Within r2SCAN+rVV10, tetragonal ordered Rb₁.₅K₀.₅S (P4̄m2) (for T = 300 K) is found to have a cubic forces at classical thermal displacements percent of harmonic of 28, a four phonon percent of heat carrying phonons scattering of 12 and a tunnelling percent of conductivity of 5.
Ba2(CN2)Cl2 (C2/m) (at 300 K) was studied in r2SCAN+rVV10, where its cubic forces at classical thermal displacements percent of harmonic equals 17.
Within r2SCAN+rVV10, rock-salt CaTe (Fm3̄m) (for T = 300 K) is found to have a cubic forces at classical thermal displacements percent of harmonic of 19, a four phonon percent of heat carrying phonons scattering of 13 and a tunnelling percent of conductivity of 0.00.
orthorhombic Al1 O5 Sc1 Sr2 (Ima2) (for T = 600 K) was studied in DFT-r2SCAN, where its cubic forces at classical thermal displacements percent of harmonic equals 21, its four phonon percent of heat carrying phonons scattering equals 21 and its tunnelling percent of conductivity equals 44.
Within DFT-r2SCAN, orthorhombic Ag2 Ge1 Mg1 S4 (Pmn2₁) (for T = 300 K) is found to have a cubic forces at classical thermal displacements percent of harmonic of 22, a four phonon percent of heat carrying phonons scattering of 24 and a tunnelling percent of conductivity of 15.
Within DFT-r2SCAN, hexagonal Al1 La3 Ni1 S7 (P6₃) (for T = 600 K) is found to have a cubic forces at classical thermal displacements percent of harmonic of 25, a four phonon percent of heat carrying phonons scattering of 8 and a tunnelling percent of conductivity of 25.
YPO4 (P21/c) (at 300 K) was studied in DFT-r2SCAN, where its cubic forces at classical thermal displacements percent of harmonic equals 13, its four phonon percent of heat carrying phonons scattering equals 10 and its tunnelling percent of conductivity equals 11.
hexagonal Na2 O3 Re1 (P6₃/mcm) (for T = 300 K) was studied in DFT-r2SCAN, where its cubic forces at classical thermal displacements percent of harmonic equals 16, its four phonon percent of heat carrying phonons scattering equals 12 and its tunnelling percent of conductivity equals 8.